First-principles data

## C10H6CuN4O4 (space group No. 14)
r²SCAN+rVV10 results
E_hull: 232 meV/atom
cohesive energy per atom: 5.30 eV atom⁻¹
density ρ: 2.10 g/cm3

## CuTi2O2(PO4)2 (space group No. 14)
r2SCAN results
E_hull: 0.0 meV/atom
cohesive energy per atom: 5.80 eV atom⁻¹
density ρ: 3.60 g/cm3
measured: density 3.729 g/cm³ (α, powder, calculated from X-ray cell, X-ray diffraction)

## lithium thioantimonate (Li3SbS4) (space group No. 121)
r2SCAN results
E_hull: 0.0 meV/atom
cohesive energy per atom: 3.38 eV atom⁻¹
density ρ: 2.58 g/cm3
SOC-corrected formation energy: -0.987 eV atom⁻¹

## Ba2MnAs2 (space group Ibam)
r²SCAN+rVV10 results
E_hull: 0.0 meV/atom
cohesive energy per atom: 4.00 eV atom⁻¹
density ρ: 5.23 g/cm3

## ordered AgI0.5Br0.25Cl0.25 (space group No. 121)
r²SCAN+rVV10 results
E_hull: 51 meV/atom
cohesive energy per atom: 2.66 eV atom⁻¹
density ρ: 5.92 g/cm3
SOC-corrected formation energy: -0.351 eV atom⁻¹

## strontium magnesium bromide (Sr3MgBr8) (space group No. 21)
r²SCAN+rVV10 results
E_hull: 84 meV/atom
cohesive energy per atom: 3.79 eV atom⁻¹
density ρ: 3.46 g/cm3

## FrMnHP3O10 (space group C2)
r²SCAN+U results
E_hull: 0.0 meV/atom
density ρ: 3.72 g/cm3
SOC-corrected formation energy: -2.320 eV atom⁻¹

## Rb2NaNpF6 (space group P-1)
r2SCAN results
E_hull: 57 meV/atom
cohesive energy per atom: 4.61 eV atom⁻¹
density ρ: 4.90 g/cm3
SOC-corrected formation energy: -3.367 eV atom⁻¹

## nickel platinum oxide (Ni2Pt3O8) (space group No. 12)
r²SCAN+U results
E_hull: 52 meV/atom
density ρ: 9.40 g/cm3
SOC-corrected formation energy: -0.848 eV atom⁻¹

## cesium neptunium tin sulfide (Cs2NpSnS4) (space group No. 10)
r²SCAN+rVV10 results
E_hull: 48 meV/atom
cohesive energy per atom: 4.21 eV atom⁻¹
density ρ: 5.20 g/cm3
SOC-corrected formation energy: -1.419 eV atom⁻¹

## Pb2Cd3(SeO3)4I2 (space group P2/c)
r2SCAN results
E_hull: 0.0 meV/atom
cohesive energy per atom: 3.50 eV atom⁻¹
density ρ: 5.61 g/cm3
SOC-corrected formation energy: -1.050 eV atom⁻¹

## francium neodymium zinc selenide (FrNdZnSe3) (space group No. 63)
r²SCAN+rVV10 results
remark: 4f levels left out
E_hull: 0.0 meV/atom
density ρ: 5.81 g/cm3
SOC-corrected formation energy: -1.612 eV atom⁻¹

## Ba2MgIn2As4 (space group C2/m)
r²SCAN+rVV10 results
E_hull: 62 meV/atom
cohesive energy per atom: 3.52 eV atom⁻¹
density ρ: 5.55 g/cm3

## Gd2SiAt2 (space group No. 164)
r²SCAN+rVV10 results
E_hull: 0.0 meV/atom
density ρ: 7.34 g/cm3
SOC-corrected formation energy: -1.059 eV atom⁻¹

## C14H18I2N2P2 (space group No. 4)
r²SCAN+rVV10 results
E_hull: 170 meV/atom
cohesive energy per atom: 4.54 eV atom⁻¹
density ρ: 2.06 g/cm3
SOC-corrected formation energy: -0.072 eV atom⁻¹

## sodium chromium iridium sulfide (Na4CrIr3S8) (space group No. 166)
r2SCAN results
E_hull: 28 meV/atom
cohesive energy per atom: 4.24 eV atom⁻¹
density ρ: 5.69 g/cm3
SOC-corrected formation energy: -0.940 eV atom⁻¹
cohesive energy with SOC: 4.09 eV atom⁻¹

## SrMoAsO6 (space group No. 149)
r²SCAN+U results
E_hull: 72 meV/atom
density ρ: 4.88 g/cm3

## BaCuO2Br (space group No. 63)
r2SCAN results
E_hull: 0.0 meV/atom
cohesive energy per atom: 4.40 eV atom⁻¹
density ρ: 4.74 g/cm3

## YCm3(PO4)4 (space group No. 8)
r2SCAN results
E_hull: 11 meV/atom
cohesive energy per atom: 6.28 eV atom⁻¹
density ρ: 6.59 g/cm3
total magnetization: 7 μB per formula unit
SOC-corrected formation energy: -3.170 eV atom⁻¹

## sodium cobalt copper hydride (Na2CoCuH6) (space group No. 164)
r2SCAN results
E_hull: 0.0 meV/atom
cohesive energy per atom: 2.69 eV atom⁻¹
density ρ: 2.88 g/cm3

## potassium sodium hexafluorosilicate (KNaSiF6) (space group No. 62)
r2SCAN results
E_hull: 6 meV/atom
cohesive energy per atom: 4.69 eV atom⁻¹
density ρ: 2.80 g/cm3

## sodium lithium magnesium selenide (NaLiMgSe2) (space group No. 156)
r2SCAN results
E_hull: 0.0 meV/atom
cohesive energy per atom: 3.31 eV atom⁻¹
density ρ: 3.16 g/cm3

## ordered RbAuTe0.5Se0.5 (space group No. 38)
r²SCAN+rVV10 results
E_hull: 22 meV/atom
cohesive energy per atom: 3.17 eV atom⁻¹
density ρ: 6.27 g/cm3
SOC-corrected formation energy: -0.737 eV atom⁻¹

## indium plutonium chloride (InPu2Cl6) (space group No. 162)
r²SCAN+U results
E_hull: 118 meV/atom
density ρ: 4.39 g/cm3

## nickel manganese fluoride (Ni2MnF6) (space group No. 162)
r²SCAN+U results
E_hull: 7 meV/atom
density ρ: 4.53 g/cm3

## iron protactinium technetium oxide (FePaTcO6) (space group No. 163)
r²SCAN+U results
E_hull: 151 meV/atom
density ρ: 7.40 g/cm3
SOC-corrected formation energy: -2.460 eV atom⁻¹

## scheelite-type zirconium germanate
r2SCAN results
E_hull: 0.0 meV/atom
cohesive energy per atom: 6.29 eV atom⁻¹
density ρ: 6.02 g/cm3

## Zn2(O2)F4 (space group No. 8)
r²SCAN+rVV10 results
E_hull: 73 meV/atom
cohesive energy per atom: 3.48 eV atom⁻¹
density ρ: 3.92 g/cm3

## CrP2O7 (space group No. 14)
r²SCAN+U results
E_hull: 23 meV/atom
density ρ: 3.08 g/cm3

## Np(HF2)F4 (space group No. 12)
r²SCAN+rVV10 results
E_hull: 44 meV/atom
cohesive energy per atom: 4.64 eV atom⁻¹
density ρ: 5.53 g/cm3
SOC-corrected formation energy: -3.093 eV atom⁻¹

## scandium gold carbide (Sc3AuC2) (space group No. 194)
r2SCAN results
E_hull: 8 meV/atom
cohesive energy per atom: 5.81 eV atom⁻¹
density ρ: 6.31 g/cm3
SOC-corrected formation energy: -0.673 eV atom⁻¹

## beta-tellurium dioxide
r²SCAN+rVV10 results
E_hull: 9 meV/atom
cohesive energy per atom: 3.85 eV atom⁻¹
density ρ: 5.78 g/cm3
SOC-corrected formation energy: -1.093 eV atom⁻¹
measured: density 5.9 g/cm³ (tellurite, specific gravity of mineral), formation enthalpy -77.1 kcal/mol, or -1.11 eV/atom (tellurite); TeO2 (P41212): cohesive energy 241.8 kcal/mol